We ran r2SCAN+rVV10 shifted to the HSE06 gap on C₁₃H₁₄Br₂Ti in C2/c and found that its refractive index at long wavelengths is 1.87, its electronic permittivity is 3.50, its refractive index at 589 nm is 1.94, its birefringence at long wavelengths is 0.023, its birefringence at 589 nm is 0.028 and its Abbe number is 13.

We ran r2SCAN meta-GGA on LaSnGe in Cmcm and found that its interband ε2 (3 eV) is 14 and its interband ε2 (5 eV) is 9.2.

We ran r2SCAN meta-GGA on Cs3Cr2Br9 in P63/mmc and found that its density is 4.24 g/cm³, its energy above competing phases is -62 meV/atom and its cohesive energy is 3.06 eV/atom.

We ran HSE06 hybrid DFT on W on V's site in Ba3(VO)2(PO4)4 in P-1 (remark: further charges may be stable) and found that its transition level above valence band (+1/0) is 2.06 eV and its transition level below conduction band (+1/0) is 1.16 eV.

We ran r2SCAN meta-GGA on Sc₆Ge₂Se₃S in C2/m and found that its states at the Fermi level per eV per atom of its element (Sc 3d) is 0.53, its states at the Fermi level per eV per atom of its element (Ge 4s) is 0.002, its states at the Fermi level per eV per atom of its element (Ge 4p) is 0.093, its states at the Fermi level per eV per atom of its element (Se 4p) is 0.057 and its states at the Fermi level per eV per atom of its element (S 3p) is 0.037.

We ran r2SCAN+rVV10 on C₁₂H₁₀Cu₃N₃₆O₂ in P1̄ and found that its energy above hull is 225 meV/atom, its cohesive energy is 4.83 eV/atom and its density is 2.38 g/cm³.

When the (001) surface plane of rock-salt silver monochloride (d_slab = 10.9 Å) is calculated with r2SCAN meta-GGA, the surface electron affinity is 4.14 eV. In the lab, AgCl (Fm-3m) shows a surface electron affinity of 3 eV.

We ran r2SCAN meta-GGA on LaNi₄Au in F4̄3m and found that its mean Bader basin volume (La) is 17.8 Å³, its mean Bader basin volume (Ni) is 12.8 Å³ and its mean Bader basin volume (Au) is 20.2 Å³.